First-principles data

r2SCAN meta-GGA gives Cu2ZnSiSe3S (space group Cm) a largest thickness-shear coupling k² of 0.1 %, a highest e31,f under substrate clamping of 0.06 C/m2 and a max. energy harvesting FoM of 0 GPa.
r2SCAN+U and HSE06 predicts that SnVO4 (space group I41md) has a largest thickness-shear coupling k² of 2.6 %, a highest e31,f under substrate clamping of 3.01 C/m2 and a max. energy harvesting FoM of 7.4 GPa.
r2SCAN+U and HSE06 predicts that CaFe2Ti2(PO4)6 (space group No. 146) has a largest thickness-shear coupling k² of 1.1 %, a highest e31,f under substrate clamping of 0.65 C/m2 and a max. energy harvesting FoM of 2.1 GPa.
r2SCAN+rVV10 and r2SCAN predicts that Ge3Te2Se (space group No. 156) has a largest thickness-shear coupling k² of 33.9 %, a highest e31,f under substrate clamping of 4.23 C/m2 and a max. energy harvesting FoM of 13.9 GPa.